Computed values

crystal & space group & functional & remark & result \\
\hline
Al$_{2}$ScLuO$_{6}$ & Pmc2$_{1}$, orthorhombic & HSE06 & - & calculated E$_{g}$^dir 6.60 eV; bandgap calculated with spin–orbit coupling (SOC) 6.37 eV \\
Co(0001) on top of Ti-terminated CaTiO$_{3}$(010) & - & r2SCAN+rVV10 & this method failed a lab check: a work of adhesion's change between two substrates & W$_{sep}$ 1.59 J m⁻²; adhesion energy W$_{ad}$ (capped at twice the metal's surface energy) 1.59 J m⁻²; wetting angle 112 deg \\
AmFr$_{2}$O$_{3}$ & Cmc2$_{1}$, orthorhombic & r²SCAN & - & mean net atomic charge of Fr from Bader analysis 0.83 e; mean net atomic charge of Am from Bader analysis 2.16 e; mean net atomic charge of O from Bader analysis -1.27 e \\
ScPdP & Pnma & r²SCAN & - & bulk modulus B 146 GPa \\